{"compound": "Ru-1212 (Sr₂GdCu₂RuO₈)", "space_group": "P4/mmm, no. 123", "method": "r2SCAN+U", "maximum sphere-projected spin moment [μ_B]": 6.89, "observed": "ordered moment = 7 μB (for Gd, along c)"}